## orthorhombic Ca-Pd-Zn compound Ca3Pd4Zn4 (Immm)
r²SCAN results
CIELAB lightness: 85
CIELAB a*: -1
b* (CIELAB color): 10
colour coordinate C* (CIELAB): 10

## tetragonal Ca-Au-Ga-Al compound Ca2Au3Ga4Al (P-4m2)
r²SCAN results
CIELAB lightness: 77
CIELAB a*: 2
b* (CIELAB color): 2
colour coordinate C* (CIELAB): 2